Calculated properties

| crystal | space group | method | remark | result |
|---|---|---|---|---|
| ZrCo2In | Immm | DFT (PBEsol) | - | unit cell volume 118.4 Å³; number of formula units Z 2 |
| Ti2Fe4SnSb | R-3m | DFT (r2SCAN) | - | unit cell volume (hexagonal axes) 339.4 Å³; number of formula units Z 3 |
| CsPbCoCl5 | C2/c | r2SCAN+U+rVV10 | - | unit cell volume (Z = 4) 1044 Å³; volume per atom 32.64 Å³ |
| GeScGaSe4 | I-4m2 | DFT (PBEsol) | - | unit cell volume 308.0 Å³; number of formula units Z 2 |
| In4NP2As | Pmm2 | vdW-DF2 | - | unit cell volume 213.0 Å³; number of atoms in the cell 8 |
| CdAlBiTe | Pmm2 | DFT (r2SCAN) | - | unit cell volume (4 atoms) 134.9 Å³; volume per atom 33.73 Å³ |
| Zr2Si2TeSe | P4mm | r2SCAN-L | - | unit cell volume 125.8 Å³; number of formula units Z 1 |
| Hf3NbBi2P2 | P3m1 | DFT (PBEsol) | - | unit cell volume (Z = 1) 162.5 Å³ |
| RuIn32As7P24 | P1 | r2SCAN+rVV10 | - | unit cell volume (Z = 1) 1651 Å³ |
| MgTiF6 (magnesium fluorotitanate) | Fm-3m | DFT (PBEsol) | - | unit cell volume 455.6 Å³; number of atoms in the cell 32; volume per atom 14.24 Å³ |
| Li3FeIrO5 | P-1 | r2SCAN+U | - | unit cell volume (Z = 2) 180.2 Å³ |
| GaAl2As2P | Cm | PET-OMat-S (machine-learned potential) | - | unit cell volume (12 atoms) 271.8 Å³; volume per atom 22.65 Å³ |
| ordered Al0.75In0.25N | Pm-3m | WC | - | unit cell volume 78.07 Å³; number of atoms in the cell 8 |
| Cs2FeF5 | P4/mmm | MACE-MPA-0+D3(BJ) (machine-learned potential) | - | unit cell volume 188.2 Å³; number of formula units Z 1 |
| Ca4As2ClI | R-3m | r2SCANh+SOC | - | unit cell volume (hexagonal axes) 691.8 Å³; number of atoms in the cell 24 |
| Al4AsSb3 | Pmm2 | PET-OMat-S+D3(BJ) (machine-learned potential) | - | unit cell volume (8 atoms) 219.3 Å³ |
| gray tin (elemental tin) | - | DFT (r2SCAN) | - | unit cell volume 281.5 Å³; number of atoms in the cell 8; volume per atom 35.19 Å³ |
| Cu2SeBr2 | Pmmm | DFT-LDA | doubtful: it relaxed to a cell whose proportions differ from the given one's by over 8% | unit cell volume (Z = 1) 119.0 Å³ |
| BiFeO(AsO4) | P-1 | r2SCAN+U | - | unit cell volume (16 atoms) 216.8 Å³ |
| Na2V(SO4)F3 | P-1 | r2SCAN+U | - | unit cell volume (22 atoms) 273.9 Å³ |
| Sr16Cu7FeO28 | P1 | hybrid DFT (HSE06) | - | unit cell volume 724.4 Å³; number of formula units Z 1; volume per atom 13.93 Å³ |
| Ba2Lu2O5 | Cmcm | hybrid DFT (HSE06) | - | unit cell volume (Z = 4) 590.8 Å³ |
| WGe2 (tungsten digermanide) | I4/mmm | SevenNet-0 (machine-learned potential) | - | unit cell volume 93.08 Å³; number of formula units Z 2 |
| Cs2ThI6 | P-3m1 | r2SCAN+D4 | - | unit cell volume 433.1 Å³; number of atoms in the cell 9 |
| Cu3AgPO2 | P1 | r2SCAN+rVV10 | - | unit cell volume 980.2 Å³; number of formula units Z 11 |
| Ba3DyRu2O9 | P63/mmc | DFT (r2SCAN) | - | unit cell volume (Z = 2) 438.0 Å³ |
| ZrTiAs2 | P6_3mc | DFT (PBEsol) | - | unit cell volume 146.4 Å³; number of formula units Z 2; volume per atom 18.30 Å³ |
| Cu2Be13Te14 | R3m | r2SCAN+rVV10 | - | unit cell volume (hexagonal axes) 1937 Å³; number of atoms in the cell 87; volume per atom 22.27 Å³ |
| LiEu2IrO6 | P21/c | DFT (PBE) | - | unit cell volume 242.2 Å³; number of atoms in the cell 20; volume per atom 12.11 Å³ |
| TiAl (titanium monoaluminide) | P6_3/mmc | PET-OMAD-S (machine-learned potential) | - | unit cell volume 64.19 Å³; number of atoms in the cell 4 |
| W3C | Pnma | DFT (r2SCAN) | - | unit cell volume 207.9 Å³; number of formula units Z 4 |
| Sr2Ni3PtGe4 | P-4m2 | DFT (r2SCAN) | - | unit cell volume (Z = 1) 177.7 Å³ |